First-principles data

* Sr4O(SeO3)Se2 [Pm, No. 6]: r²SCAN (remark: signs depend on the cell's orientation) electro-optic tensor element r62 -0.31 pm/V, electro-optic tensor element r53 -0.12 pm/V, electro-optic tensor element r31 0.06 pm/V, electro-optic tensor element r21 0.04 pm/V
* CsNa2Be6(BO3)5 [C2, No. 5]: r²SCAN (remark: signs depend on the cell's orientation) electro-optic tensor element r22 -0.32 pm/V, electro-optic tensor element r43 0.27 pm/V, electro-optic tensor element r32 0.22 pm/V, electro-optic tensor element r61 -0.21 pm/V, electro-optic tensor element r63 0.16 pm/V, electro-optic tensor element r52 0.14 pm/V
* Ru2AsP3 [Pm, No. 6]: r²SCAN (remark: signs depend on the cell's orientation) electro-optic tensor element r23 -0.30 pm/V, electro-optic tensor element r42 -0.14 pm/V, electro-optic tensor element r51 -0.12 pm/V, electro-optic tensor element r53 -0.10 pm/V
* Al2GeTe [I-42d, No. 122]: r²SCAN and r²SCAN+rVV10 (remark: signs depend on the cell's orientation) electro-optic tensor element r63 2.68 pm/V, electro-optic tensor element r41 2.58 pm/V